[DFT-r2SCAN] AgIn3Sb2Te2 [P-4m2]: enthalpy of formation = -0.3 eV atom⁻¹
[DFT-r2SCAN] Ni2Pd3 [C2/c]: net magnetic moment μ = 0.5 μB/atom
[r²SCAN+rVV10] hexagonal PtSb(10-10)/cubic K3OI(100) stack: shortest distance across the interface = 2.07 angstrom, interface dipole Δ = 3.63 eV
[DFT-r2SCAN] Zr6N5 [C2/m], (110) surface plane, film 13.9 angstroms in thickness: average nearest-neighbour interatomic distance = 2.186 angstrom, film thickness measured between the outermost atomic centers = 12.92 angstrom, smallest interatomic separation = 2.082 angstrom